According to DFT (r2SCAN), Li7Pd2As3 (P3m1) has a cell volume of 166.8 Å³ and a number of formula units Z of 1.
According to DFT (PBEsol), ordered Hf₀.₅Ti₀.₅Si₂ (Amm2) has a unit-cell volume (12 atoms) of 179.0 Å³.
According to r²SCAN+rVV10, MgCd₂ZnSe₄ (I4̄) has a unit-cell volume of 418.7 Å³ and a number of atoms in the cell of 16.
According to hybrid DFT (HSE06), LaCu2HgSi (I4mm) has a volume of the conventional unit cell of 194.9 Å³, a number of formula units Z of 2 and a volume per atom of 19.49 Å³.
At the MS-B86bl level, Ba3ZnAs2O (P4/mmm) shows a unit cell volume of 239.2 Å³ and a number of atoms in the cell of 7.
At the SevenNet-0 (machine-learned potential) level, Nb₂RuIrO₈ (Cmmm) shows a unit cell volume (24 atoms) of 278.8 Å³.
According to DFT (PBE), germanium (Ge) (I4₁/amd) has a unit-cell volume of 95.46 Å³ and a number of atoms in the cell of 4.
At the DFT (PBE) level, B20 RhSi (P213) shows a unit cell volume (8 atoms) of 105.0 Å³.
According to DFT (r2SCAN), FeRh₃ (I4/mmm) has a conventional cell volume of 216.0 Å³ and a number of atoms in the cell of 16.
At the PET-OMat-S (machine-learned potential) level, LaCuGe (P6₃/mmc) shows a volume of the conventional unit cell of 132.2 Å³ and a number of atoms in the cell of 6.
At the DFT (PBEsol) level, Si2GeSn (Pmm2) shows a unit cell volume of 95.76 Å³ and a number of formula units Z of 1.
According to DFT (PBEsol), Rb3MnO4 (I-42m) has a unit-cell volume (Z = 2) of 326.6 Å³.
According to r²SCAN+rVV10, IrTeI (Pmmn) has a unit cell volume of 171.3 Å³, a number of atoms in the cell of 6 and a volume per atom of 28.55 Å³.
According to MACE-MPA-0 (machine-learned potential), Ba₃Cd₂As₄ (C2/m) has a volume of the unit cell (Z = 2) of 548.9 Å³.
At the DFT (r2SCAN) level, Nb3Co4Ge4 (Immm) shows a unit cell volume of 302.5 Å³, a number of formula units Z of 2 and a volume per atom of 13.75 Å³.
At the r²SCAN+D4 level, Al₄O₃(AsO₄)₂ (P1̄) shows a conventional cell volume (Z = 1) of 225.1 Å³.
At the DFT (PBEsol) level, LaLiIn (P6₃/mmc) shows a unit cell volume of 150.1 Å³, a number of formula units Z of 2 and a volume per atom of 25.01 Å³.
According to hybrid DFT (HSE06), CsRbNaAs (P6₃mc) has a unit cell volume of 314.1 Å³ and a number of formula units Z of 2.
At the MS2 level, tetragonal BaTiO3 (P4mm) (remark: doubtful) shows a volume of the unit cell (5 atoms) of 63.64 Å³.
At the hybrid DFT (HSE06) level, NbWCN (Amm2) shows a unit cell volume of 168.0 Å³ and a number of atoms in the cell of 16.
At the r²SCAN+rVV10 level, Fe₂HfSe₄ (P2/m) shows a volume of the conventional unit cell of 144.7 Å³ and a number of atoms in the cell of 7.
According to r²SCAN+rVV10, AgGa₂Se₄ (I4̄) has a volume of the unit cell (Z = 2) of 348.0 Å³.
According to DFT (PBEsol), chalcopyrite silver aluminum disulfide has a unit cell volume of 330.8 Å³ and a number of formula units Z of 4.
According to PET-MAD-S 1.6 (machine-learned potential), SrMgSe₂ (R3̄m) has a conventional cell volume (hexagonal axes, 12 atoms) of 303.9 Å³.